Calculated properties

We ran DFT-r2SCAN on hexagonal VB₂ and found that its average DOS within approximately ±0.2 eV of the Fermi level is 0.380 states/eV per atom, its average band velocity magnitude at EF is 5.104 10⁵ m/s, its isotropically averaged Drude plasma energy is 6.151 eV, its in-plane Drude plasma frequency is 5.799 eV, its unscreened plasma frequency along c is 6.801 eV and its orientationally averaged ρλ figure of merit is 7.251 10⁻¹⁶ Ω m². We ran DFT-PBEsol on RuAl (space group P3m1) (using the AgAl cell parameters) and found that its average DOS within approximately ±0.2 eV of the Fermi level is 0.713 states/eV per atom, its average band velocity magnitude at EF is 3.010 10⁵ m/s, its isotropically averaged Drude plasma energy is 3.579 eV, its in-plane Drude plasma frequency is 3.933 eV, its unscreened plasma frequency along c is 2.738 eV and its orientationally averaged ρλ figure of merit is 14.12 10⁻¹⁶ Ω m². We ran DFT-r2SCAN on TiTaC₂ (space group R3̄m) and found that its average DOS within approximately ±0.2 eV of the Fermi level is 0.284 states/eV per atom, its average band velocity magnitude at EF is 7.136 10⁵ m/s, its isotropically averaged Drude plasma energy is 6.330 eV, its in-plane Drude plasma frequency is 6.276 eV, its unscreened plasma frequency along c is 6.436 eV and its orientationally averaged ρλ figure of merit is 9.522 10⁻¹⁶ Ω m². When CoPd₃Ge₂Si₂ (space group Pm) is calculated with PW91, the average DOS within approximately ±0.2 eV of the Fermi level is 0.292 states/eV per atom. We ran DFT-r2SCAN on YCo₃B₂ (space group P6/mmm) and found that its average DOS within approximately ±0.2 eV of the Fermi level is 0.534 states/eV per atom. When AuCu3-type ScGa₃ is calculated with DFT-PBEsol, the average DOS within approximately ±0.2 eV of the Fermi level is 0.432 states/eV per atom, the isotropically averaged Drude plasma energy is 7.011 eV and the orientationally averaged ρλ figure of merit is 8.829 10⁻¹⁶ Ω m². When HfMoC (space group P3m1) is calculated with DFT (LDA), the average DOS within approximately ±0.2 eV of the Fermi level is 0.689 states/eV per atom and the average band velocity magnitude at EF is 2.245 10⁵ m/s. When α-Ta₂C is calculated with AM05, the average DOS within approximately ±0.2 eV of the Fermi level is 0.232 states/eV per atom and the average band velocity magnitude at EF is 4.409 10⁵ m/s.